r2SCAN+rVV10 run on SnS (I4/m) finished: distance to the next valence band = 0.58 eV
r2SCAN+rVV10 with HSE06 band edges run on HgF₂ (111)/trigonal La₂O₃ (0001) stack finished: valence offset (film less substrate) = -1.81 eV, conduction offset (film less substrate) = -4.60 eV
DFT (r2SCAN) run on MnCo2Zn (P4/mmm) finished: unscreened plasma energy of free electrons = 3.39 eV, least unscreened plasma energy over polarisations = 1.87 eV, lowest plasmon = 14.00 eV, sunlight absorbed by an opaque piece = 43 %, daylight through a 10 nm film = 20 %, width of hyperbolic range = 0.00 eV
r2SCAN+U run on Cr1 Ge1 Ir1 O6 (P4₂nm) finished: volume = 9.9 Å³ per atom